| Compound | Symmetry | System | Theory | Computed band gap at the surface [eV] |
|---|---|---|---|---|
| monoclinic Ba2SiTe4 | P21/m | (010) surface, outermost layer Te, subsurface Ba2SiTe2 | r²SCAN+rVV10 | 1.41 |
| WO3 | P4/nmm | (101) surface, ending in half a plane of O over O | DFT (r2SCAN) | 0.94 |
| orthorhombic BaCaSn | Pnma | (101) surface, outermost layer BaSn, subsurface Ba | DFT (r2SCAN) | 0.51 |
| rhombohedral GaZr2(PO4)3 | R-3c | (11-20) surface, outermost layer 2 O, subsurface half a layer of O, P, half a layer of O, 2 P, 2 O and 4 O | DFT (r2SCAN) | 2.09 |